formula, symmetry, functional, result
C15H17IO3, P-1, r²SCAN+rVV10, volume of the conventional unit cell (Z = 2) 666.7 Å³
Cu4AlVO8, P2/m, GGA-PBE, volume of the conventional unit cell 145.3 Å³; number of formula units Z 1
InGaS2, C2/c, GGA-PBEsol, volume of the conventional unit cell 370.4 Å³; number of atoms in the cell 16; volume per atom 23.15 Å³
columbite-type calcium metaniobate, -, r²SCAN+rVV10, volume of the conventional unit cell 446.0 Å³; number of formula units Z 4